crystal  space group  system  theory  remark  result
CrTa2Ti  P4/mmm  -  DFT (r2SCAN)  -  average partial charge on titanium by Bader partitioning 0.92 e; average partial charge on tantalum by Bader partitioning -0.30 e; average partial charge on chromium by Bader partitioning -0.33 e
InCu2Lu2  P4/mbm  -  DFT (r2SCAN)  -  imaginary dielectric function ε2 (interband only) at 3 eV 11; imaginary dielectric function ε2 (interband only) at 5 eV 6.0
ZrTiSn  P4/nmm  (100) surface, 9.9 Å film  DFT (r2SCAN)  -  mean density of states in a window of roughly ±0.2 eV centred on EF 1.242 states/eV per atom
URh2Tl2S6  C2/m  -  DFT (r2SCAN)  -  average Bader volume of Tl 30.2 Å³; average Bader volume of Rh 14.2 Å³; average Bader volume of U 18.7 Å³; average Bader volume of S 23.9 Å³
Al2FeSc6  P-62m  -  DFT (r2SCAN)  -  magnetic moment 0.1 Bohr magnetons per atom
MnMo2WB4  Imm2  -  DFT (r2SCAN)  -  bulk modulus K 297 GPa
GaRh2CaSi  P4/nmm  -  DFT (r2SCAN)  -  hyperbolic bandwidth 0.00 eV; avg. Im ε_inter for λ from 800 to 2500 nm 43
Mn3Sr2O8  C2/m  -  r2SCAN+U  without LO-TO splitting  ω_max(Γ) 669 cm^-1
Zn3Rh3Mn  R-3m  -  r2SCAN + spin-orbit coupling  -  magnetic anisotropy constant K 0.61 MJ/m³; MCA energy 0.40 meV per magnetic atom; magnetocrystalline anisotropy field μ₀H_A 3.2 T; magnetic hardness parameter κ 1.84; upper bound on (BH)_max 46 kJ/m³; spin magnetization 0.48 T
orthorhombic NiGe  Pnma  +2% uniaxial strain along [001]  hybrid DFT (HSE06)  -  theoretical band gap 0.0 eV
Sn2CdMgP4  I-4  -  HSE06 + spin-orbit coupling  -  Seebeck coefficient at zero doping and T = 900 K -535 μV K⁻¹
AlIn2Ga2N5  R-3m  on the lattice of Sc2In2AlN5  DFT-PBEsol  -  frequency of the lowest Γ-point optical mode (negative values denote imaginary frequencies) -61.92 cm^-1
L10 AuCu  P4/mmm  (001) face, outermost layer half a layer of Au, subsurface Cu  DFT (r2SCAN)  -  directionally averaged tensile surface stress 1.5 N/m
SnMn2K3Cl9  P-3m1  -  r2SCAN+U+rVV10  -  average partial charge on potassium by Bader partitioning 0.90 e; average partial charge on manganese by Bader partitioning 1.45 e; average partial charge on tin by Bader partitioning 1.37 e; average partial charge on chlorine by Bader partitioning -0.78 e
AgAu14Bi  P4/mmm  -  DFT (r2SCAN)  -  formation energy 0.0 eV atom⁻¹
PtSrGe2Si  I4mm  -  HSEsol  -  theoretical band gap 0.0 eV